r²SCAN predicts that CaLa3Rh (Pm-3m) has an energy above the hull (EAH) of 78 meV/atom, a cohesive energy of 4.17 eV per atom, a N(E$_{F}$) of 1.43 per eV per atom, a bare electronic specific heat coefficient γ of 16.80 mJ/(mol K²) and a theoretical density of 4.98 g/cm^3. r²SCAN predicts that RhIrPd2 (R3m) has an energy above the hull (EAH) of 76 meV/atom, a cohesive energy of 5.13 eV per atom, a N(E$_{F}$) of 1.19 per eV per atom, a bare electronic specific heat coefficient γ of 11.24 mJ/(mol K²), a theoretical density of 14.62 g/cm^3 and a spin-orbit-corrected formation energy per atom of 0.053 eV per atom. PBEsol+DMFT gives a (001) slab of TiTaSn (thickness of about 7 Å, with substitution of the outermost Sn by Pb) a γ of 6.594 mJ/(mol K²). r²SCAN predicts that BaSi(PO$_{4}$)$_{2}$ (C2/m) has a 50 K vibrational entropy of 13 J/(mol K), a 100 K vibrational entropy of 44 J/(mol K), a 200 K vibrational entropy of 114 J/(mol K), a 298 K vibrational entropy of 179 J/(mol K), a 600 K vibrational entropy of 334 J/(mol K) and a 1000 K vibrational entropy of 472 J/(mol K). r²SCAN predicts that La$_{4}$RhO$_{7}$ (C2/m) has a 50 K vibrational entropy of 28 J/(mol K), a 100 K vibrational entropy of 90 J/(mol K), a 200 K vibrational entropy of 211 J/(mol K), a 298 K vibrational entropy of 306 J/(mol K), a 600 K vibrational entropy of 497 J/(mol K) and a 1000 K vibrational entropy of 646 J/(mol K). r2SCAN+rVV10 gives EuGdAuTe$_{3}$ (P2$_{1}$/m) an energy above the hull (EAH) of 5 meV/atom, a cohesive energy of 4.35 eV per atom, a N(E$_{F}$) of 0.17 per eV per atom, a bare electronic specific heat coefficient γ of 2.46 mJ/(mol K²), a theoretical density of 8.13 g/cm^3 and a spin-orbit-corrected formation energy per atom of -1.343 eV per atom. r²SCAN predicts that Sc$_{4}$RhZn$_{3}$ (Pmmm) has an energy above the hull (EAH) of 10 meV/atom, a cohesive energy of 3.81 eV per atom, a N(E$_{F}$) of 0.68 per eV per atom, a bare electronic specific heat coefficient γ of 12.80 mJ/(mol K²) and a theoretical density of 5.53 g/cm^3. r²SCAN gives SrPdZn$_{2}$Al (Imm2) an energy above the hull (EAH) of 61 meV/atom, a cohesive energy of 2.95 eV per atom, a N(E$_{F}$) of 0.49 per eV per atom, a bare electronic specific heat coefficient γ of 5.75 mJ/(mol K²) and a theoretical density of 5.79 g/cm^3.